DFT results

HSE06 hybrid DFT run on beta-Ga2O3, complex formed by Cl at the O position and Ca at the Ga position finished: pair binding energy (energy released on pairing) for (Ca(Ga)-Cl(O))^{+2} from Ca(Ga)^{+1} + Cl(O)^{+1} = 0.09 eV, pair binding energy (energy released on pairing) for (Ca(Ga)-Cl(O))^{+1} from Ca(Ga)^{0} + Cl(O)^{+1} = 0.20 eV, pair binding energy (energy released on pairing) for (Ca(Ga)-Cl(O))^{0} from Ca(Ga)^{-1} + Cl(O)^{+1} = 0.49 eV
r2SCAN meta-GGA run on Ba8Ni6N7 (space group C2/c), (11-1) surface, ending in half a plane of Ba over BaNi and N, from the bulk band edges finished: surface EA = 2.1 eV
r2SCAN meta-GGA run on Zn7Pd2Zr3 (space group R-3m) finished: V_zz at the Pd nucleus = -0.97 ×10²¹ V/m², asymmetry parameter of the electric field gradient at Pd = 0.00, Pd quadrupolar coupling magnitude = 15.5 MHz, position of the highest-frequency peak in the palladium NQR spectrum = 4.65 MHz
r2SCAN meta-GGA run on Pt4YLa2Ge3 (space group P-4m2) finished: real part of the dielectric function at 633 nm = 3.0, imaginary part of the dielectric function at 633 nm = 13